Compound; Symmetry; Functional; Remark; Result
Al2Cu; No. 10; EAM (force field); -; cell volume V (Z = 2) 91.31 Å³
D022 VPt3; -; rVV10; -; conventional cell volume (8 atoms) 123.5 Å³
germanium monoarsenide (GeAs); No. 194; optB86b-vdW; -; "volume of the conventional unit cell 188.0 Å³; number of formula units Z 4; volume per atom 23.50 Å³"
zinc iron oxide (ZnFe2O4); No. 141; MACE-MPA-0 (machine-learned potential); doubtful; "volume of the unit cell 318.0 Å³; number of formula units Z 4; volume per atom 11.36 Å³"